Calculated properties

LaRuGe<sub>2</sub>Si (I4mm, No. 107) by DFT (r2SCAN) => ΔH<sub>f</sub> -0.66 eV atom⁻¹
Ba2SrGa2As4 (C2/m), at 600 K by r²SCAN+rVV10 => lattice contribution to the thermal conductivity 0.96 W/m·K, isotope-pure lattice thermal conductivity (LTC) 0.97 W/m·K, κ<sub>ph</sub> with boundary scattering for 100 nm grains 0.83 W/m·K, thermal diffusivity of the lattice 0.66 mm²/s, isochoric volumetric heat capacity 1.47 MJ/(m³ K), heat-capacity-weighted anharmonic linewidth (% of frequency) 4.2
Zn<sub>2</sub>Si<sub>2</sub>As<sub>3</sub>P (C2, No. 5), Vac<sub>As</sub> center, 4c site (0.25, 0.76, 0.26) by r²SCAN with HSE06 band edges => zero-phonon line for electron capture in charge state 0 1.02 eV
Pd<sub>3</sub>Bi<sub>2</sub>Sb<sub>2</sub> (C2/m, No. 12) by DFT (r2SCAN) => number of electrons in occupied 5s states per Sb atom 1.7, occupied Sb 5s band center relative to the Fermi level -9.44 eV, number of electrons in occupied 5p states per Sb atom 3.2, occupied Sb 5p band center relative to the Fermi level -3.34 eV
Ba<sub>2</sub>Ir<sub>3</sub>Al<sub>9</sub> (C2/c, No. 15) by DFT (r2SCAN) => ρλ along the worst axis 82.9 ×10⁻¹⁶ Ω m²
NaLiWS<sub>4</sub> (Cmcm, No. 63) by r²SCAN+rVV10 => number of electrons in occupied 5d states per W atom 4.5, number of electrons in occupied 3p states per S atom 4.7, S 3p-band center vs. VBM (occupied states) -2.07 eV
Cs<sub>3</sub>Be<sub>2</sub>PaO<sub>6</sub> (P-3m1, No. 164) by DFT (r2SCAN) => inverse volume compressibility 44.1 GPa
C<sub>14</sub>H<sub>12</sub>ClNO<sub>2</sub>S (P-1, No. 2) by r²SCAN+rVV10 => energy above the hull (EAH) 222 meV per atom, atomisation energy per atom 5.03 eV atom⁻¹, crystallographic density D<sub>x</sub> 1.54 g/cc